According to r²SCAN+rVV10, BiSbTe2S (R3m, #160) (for T = 300 K) has a cubic forces at classical thermal displacements percent of harmonic of 19, a four phonon percent of heat carrying phonons scattering of 11 and a tunnelling percent of conductivity of 11.

At the r2SCAN level, Al12NiLa4 (Im-3m, #229) shows a permittivity at 633 nm (ε1) of -2.6 and a permittivity at 633 nm (ε2) of 29.

At the r2SCAN level, Zn_Cd^0 in Zn2CdSSe2 (I-4m2, #119) (30-atom simulation cell) shows a mean outward shift of the defect site's first shell of neighbours of -0.151 Å and a largest shift of a host atom of 0.151 Å.

At the r²SCAN+rVV10 level, the (101) surface of AuSb2F12 (P-1) (ending in 2 F over F) shows an outer atoms move out from slab middle (F) of 0.03 Å.

According to r²SCAN+U+rVV10, MnMgBr6 (P-31m, #162) has a magnetic moment of 0.38 μB per atom.

At the r²SCAN+U level, Mn2CuO5 (Cc, #9) shows a magnetic moment of 0.62 μB per atom.

At the r2SCAN level, Heusler Rh2MnGe (Fm-3m) shows a colour CIELAB (L*) of 73, a colour CIELAB (a*) of 0.00, a colour CIELAB (b*) of 3 and a colour CIELAB (C*) of 3.

At the r2SCAN level, Ga2CaSb2O7 (R32, #155) shows a bulk over shear modulus of 2.81, a longitudinal sound speed of 4.40 km/s, a transverse sound speed of 2.16 km/s, a mean sound speed of 2.43 km/s, a Debye temperature of 288 K and a minimum lattice thermal conductivity of 0.77 W/(m K).

At the r2SCAN level, Ca6MgAl (I4/mmm) shows a bulk modulus of 23 GPa.

According to r²SCAN+U, VSrO3 (P4/mbm, #127) has a largest atomic moment of 0.74 μB, a magnetisation of 0.00 T and a lead of parallel spins over the best other order of -31 meV per magnetic atom.

According to PBE0, sodium hydrogen cyanamide (NaCN2H) (Pbcm, #57) has a theoretical least direct gap of 6.20 eV, a density of 1.77 g/cm³ and an energy above competing phases of 54 meV/atom.

According to r2SCAN, FeHfB4 (Pbam, #55) has a states at the Fermi level per eV per atom of its element (Hf 5d) of 0.23, a states at the Fermi level per eV per atom of its element (Fe 3d) of 0.87 and a states at the Fermi level per eV per atom of its element (B 2p) of 0.083.